Computed values

When MgPb5ZnTe7 (R3m) (in the unit cell of MgCd5ZnTe7) is calculated with DFT (PBEsol), the frequency of the lowest Γ-point optical mode (negative values denote imaginary frequencies) is -34.37 cm-1. We ran DFT (PBEsol) on CsRbCd2P2 (P-3m1) and found that its frequency of the lowest Γ-point optical mode (negative values denote imaginary frequencies) is 43.22 cm-1, its average κ_L at 300 K is 1.482 W/(m K), its lattice thermal conductivity perpendicular to the c axis at 300 K is 1.889 W/(m K), its κ_L,c(300 K) is 0.667 W/(m K) and its mean κ_lat of the monoisotopic crystal at T = 300 K is 1.495 W/(m K).